Calculated properties

| compound | symmetry | theory | result |
|---|---|---|---|
| Ni2In3 | P-3m1, No. 164 | LDA | unit cell volume 84.36 Å³; number of formula units Z 1; volume per atom 16.87 Å³ |
| Cu5Al | C2/m, No. 12 | r2SCAN | cell volume (Z = 2) 142.6 Å³ |
| CdHgCu2S4 | P3m1, No. 156 | PET-OMat-S (machine-learned potential) | unit cell volume (8 atoms) 173.5 Å³; volume per atom 21.69 Å³ |
| Mn2CrTi3(PO4)6 | R3, No. 146 | r²SCAN+U | volume of the conventional unit cell (hexagonal axes) 1334 Å³; number of formula units Z 3; volume per atom 12.35 Å³ |
| scheelite strontium tungsten oxide | I41/a, No. 88 | MACE-MPA-0 (machine-learned potential) | unit-cell volume 370.6 Å³; number of formula units Z 4; volume per atom 15.44 Å³ |
| Zr2Mn3Si | P63/mmc, No. 194 | r2SCAN | cell volume 195.0 Å³; number of atoms in the cell 12 |
| TaTi2Mo3 | P4/mmm, No. 123 | TPSS | unit-cell volume (6 atoms) 95.97 Å³ |
| VCoPt2 | P4/mmm | r2SCAN | volume of the conventional unit cell 55.12 Å³; number of formula units Z 1 |
| ordered Sn0.25Ge0.75O2 | P3221, No. 154 | r2SCAN | volume of the conventional unit cell (36 atoms) 518.4 Å³ |
| CrS | C2/c | LAK | cell volume V (Z = 4) 146.1 Å³ |
| cubic VFeSb | - | PBE | conventional cell volume 194.6 Å³; number of formula units Z 4 |
| EuSeO3 | P-1, No. 2 | r2SCAN | volume of the unit cell (Z = 2) 175.3 Å³ |
| MnCo3 | Pmmm | PET-OMat-S (machine-learned potential) | unit cell volume 43.10 Å³; number of atoms in the cell 4; volume per atom 10.78 Å³ |
| YSc4AlN6 | Pm | PBE | cell volume 140.1 Å³; number of atoms in the cell 12; volume per atom 11.68 Å³ |
| BaSrAuO2I | C2/m, No. 12 | MACE-MPA-0 (machine-learned potential) | unit-cell volume 664.7 Å³; number of atoms in the cell 24 |
| cubic cesium lead trifluoride | Pm-3m, No. 221 | SevenNet-0 (machine-learned potential) | unit cell volume 117.6 Å³; number of formula units Z 1 |